DFT results

Crystal	Space group	Theory	Calculated energy band gap [eV]
C14H15ClO2	P21	HSE06	4.9